DFT results

Ca2PbHfO6 (space group No. 14) was studied in r2SCAN, where its distance between the nearest hafnium and oxygen atoms equals 2.07 Å, its distance between the nearest lead and oxygen atoms equals 2.16 Å and its distance between the nearest calcium and oxygen atoms equals 2.32 Å. KNaTlCl3 (space group No. 11) was studied in r2SCAN+rVV10, where its distance between the nearest sodium and chlorine atoms equals 2.63 Å, its distance between the nearest thallium and chlorine atoms equals 2.85 Å and its distance between the nearest potassium and chlorine atoms equals 3.11 Å. Within r2SCAN, KNd(SO4)2 (space group No. 14) is found to have a distance between the nearest sulfur and oxygen atoms of 1.44 Å, a distance between the nearest neodymium and oxygen atoms of 2.44 Å and a distance between the nearest potassium and oxygen atoms of 2.74 Å. SrPd4In2Ga (space group No. 166) was studied in r2SCAN, where its distance between the nearest palladium and gallium atoms equals 2.46 Å, its distance between the nearest palladium and indium atoms equals 2.64 Å and its distance between the nearest strontium and palladium atoms equals 3.33 Å. Within r2SCAN, TbNi4B (space group No. 191) is found to have a distance between the nearest nickel and boron atoms of 2.02 Å, a Ni–Ni nearest-neighbor distance of 2.46 Å, a distance between the nearest terbium and boron atoms of 2.85 Å and a distance between the nearest terbium and nickel atoms of 2.85 Å. Zr4FeRu3 (space group P4/mmm) was studied in r2SCAN, where its distance between the nearest zirconium and iron atoms equals 2.78 Å and its distance between the nearest zirconium and ruthenium atoms equals 2.81 Å. Ra2PI (space group No. 166) was studied in r2SCAN+rVV10, where its distance between the nearest radium and phosphorus atoms equals 3.29 Å and its distance between the nearest radium and iodine atoms equals 3.79 Å. Within r2SCAN, Sr2AuSn (space group No. 123) is found to have a distance between the nearest strontium and gold atoms of 3.31 Å and a distance between the nearest strontium and tin atoms of 3.50 Å. HgZnTe2 (space group No. 31) was studied in r2SCAN+rVV10, where its distance between the nearest zinc and tellurium atoms equals 2.62 Å and its distance between the nearest mercury and tellurium atoms equals 2.81 Å. Cd2SnSiAs4 (space group I-4) was studied in r2SCAN+rVV10, where its distance between the nearest silicon and arsenic atoms equals 2.36 Å, its distance between the nearest tin and arsenic atoms equals 2.61 Å and its distance between the nearest cadmium and arsenic atoms equals 2.63 Å. NaMgPuCl6 (space group No. 163) was studied in r2SCAN+rVV10, where its distance between the nearest magnesium and chlorine atoms equals 2.51 Å, its distance between the nearest plutonium and chlorine atoms equals 2.72 Å and its distance between the nearest sodium and chlorine atoms equals 2.81 Å. HfZr2Pt (space group Imm2) was studied in r2SCAN, where its distance between the nearest hafnium and platinum atoms equals 2.87 Å and its distance between the nearest zirconium and platinum atoms equals 2.92 Å. Sr2Pd3Au4 (space group Fmmm) was studied in r2SCAN, where its Pd–Pd nearest-neighbor distance equals 2.75 Å, its Au–Au nearest-neighbor distance equals 2.78 Å and its distance between the nearest strontium and gold atoms equals 3.20 Å. Ta2AlB6 (space group No. 191) was studied in r2SCAN, where its B–B nearest-neighbor distance equals 1.74 Å, its distance between the nearest aluminum and boron atoms equals 2.40 Å and its distance between the nearest tantalum and boron atoms equals 2.42 Å. Pd8InP2 (space group No. 12) was studied in r2SCAN, where its distance between the nearest palladium and phosphorus atoms equals 2.32 Å and its distance between the nearest palladium and indium atoms equals 2.70 Å. Within r2SCAN+rVV10, CsLiYI5 (space group No. 15) is found to have a distance between the nearest lithium and iodine atoms of 2.72 Å, a distance between the nearest yttrium and iodine atoms of 3.00 Å and a distance between the nearest cesium and iodine atoms of 3.72 Å. Ba2Au3AlGe4 (space group No. 115) was studied in r2SCAN, where its distance between the nearest gold and germanium atoms equals 2.65 Å, its distance between the nearest aluminum and germanium atoms equals 2.70 Å and its distance between the nearest barium and germanium atoms equals 3.47 Å. Sr3GdRhO6 (space group R-3c) was studied in r2SCAN, where its distance between the nearest rhodium and oxygen atoms equals 2.09 Å, its distance between the nearest gadolinium and oxygen atoms equals 2.31 Å and its distance between the nearest strontium and oxygen atoms equals 2.54 Å. Within r2SCAN, Sc4SiTe3 (space group No. 139) is found to have a distance between the nearest scandium and silicon atoms of 2.62 Å and a distance between the nearest scandium and tellurium atoms of 2.88 Å. Within r2SCAN, Zr4CrBi2 (space group No. 140) is found to have a distance between the nearest zirconium and chromium atoms of 2.73 Å and a distance between the nearest zirconium and bismuth atoms of 3.05 Å. Within r2SCAN, V2Pd9Ga (space group P4/mmm) is found to have a distance between the nearest vanadium and palladium atoms of 2.69 Å, a distance between the nearest palladium and gallium atoms of 2.73 Å and a Pd–Pd nearest-neighbor distance of 2.73 Å. Within r2SCAN, V2CoIr2CuAl2 (space group No. 115) is found to have a distance between the nearest vanadium and cobalt atoms of 2.56 Å, a distance between the nearest vanadium and iridium atoms of 2.56 Å, a distance between the nearest copper and aluminum atoms of 2.57 Å and a distance between the nearest iridium and aluminum atoms of 2.57 Å. Cs3BiPu2Te6 (space group No. 12) was studied in r2SCAN+rVV10, where its distance between the nearest plutonium and tellurium atoms equals 3.16 Å, its distance between the nearest bismuth and tellurium atoms equals 3.17 Å and its distance between the nearest cesium and tellurium atoms equals 3.79 Å. ZrH2S (space group R3m) was studied in r2SCAN, where its distance between the nearest zirconium and hydrogen atoms equals 2.02 Å, its H–H nearest-neighbor distance equals 2.05 Å and its distance between the nearest hydrogen and sulfur atoms equals 2.47 Å.